Computed values

| Compound | Space group | Theory | Vertex-corrected QSGW band gap [eV] | Vertex-corrected QSGW direct band gap [eV] | expt. |
|---|---|---|---|---|---|
| zinc-blende GeSi | F-43m | QSGW with the vertex | 1.26 | 2.58 | Si0.5Ge0.5 (alloy, amorphous): optical gap = 1.43 eV (film, hydrogenated a-Si,Ge:H, about 50 at.% Ge, magnetron sputtered, Tauc plot) |
| ordered Mg0.8Zn0.2Se | R3m | QSGW with the vertex | 3.91 | 3.91 | - |